Computed values

Mg4 Ni1 Rh1 [Cmmm, no. 65], (010)-plane biaxial strain: -3%, cell clamped out of plane by HISS -> N(E) within ~0.2 eV of EF 0.206 states/eV per atom, strain energy 15.33 meV per atom, mean in-plane stress (negative in compression) -5.332 GPa
α-LiIO₃ by r2SCAN meta-GGA -> unit-cell parameter a 5.461 Å, length of lattice vector c 5.104 Å, crystallographic density Dx 4.582 g/cm^3, average nearest-neighbor distance 1.862 Å, shortest O nearest-neighbour distance 1.812 Å, longest center-to-vertex distance in the O coordination polyhedron 2.132 Å [experiment: a = 5.481 Å, density 4.5 g/cm³ (α, hexagonal, 293 K)]
InNbO4 [C2/m] by r2SCAN meta-GGA -> modulus of the niobium nuclear quadrupole coupling e²Qq/h 17.1 MHz, highest Nb NQR frequency 2.76 MHz
B4 Ba1 Rh6 [P6/mmm, no. 191] by r2SCAN meta-GGA -> B0 187 GPa